{"formula": "Na2NiIrO6", "sg": "R3", "xc": "r2SCAN+U", "conventional cell volume (hexagonal axes, 30 atoms) [Å³]": 346.5, "volume per atom [Å³]": 11.55}